Computed values

r²SCAN+rVV10 predicts that CaFeTeO6 (C2) has a density of 4.74 g/cm³, an E_hull (compound itself excluded from the hull) of -4 meV per atom and a cohesive energy per atom of 4.81 eV per atom.
r²SCAN + SOC predicts that holes in Ca3AsP (P21/c) (remark: The undoped crystal's own electrons and holes change the coefficient by 10 μV/K or more up to 10¹⁸ per cm³ at 900 K, and the second set's often at heavier doping and lower temperature too. Those values hang on the gap, and on giving electrons and holes the same relaxation time. r2SCAN usually makes a gap too narrow. HSE06 gives these bands a gap of 1.48 eV) has a Seebeck coefficient at 900 K and a carrier concentration of 1e+18 cm⁻³ of 711 μV K⁻¹, a Seebeck coefficient at 900 K and a carrier concentration of 1e+19 cm⁻³ of 530 μV K⁻¹, a Seebeck coefficient at 900 K and a carrier concentration of 1e+20 cm⁻³ of 334 μV K⁻¹ and a Seebeck coefficient at 900 K and a carrier concentration of 1e+21 cm⁻³ of 157 μV K⁻¹.
DFT (r2SCAN) predicts that C4H4As8 (P21/c) (at 8 GPa) has a maximum first-shell H–neighbour separation r_max of 1.085 Å and a relative volume change of -25.58 %.
DFT (r2SCAN) predicts that Rh3PdPt4 (I4/mmm) has a molecular-field ordering temperature of 534 K.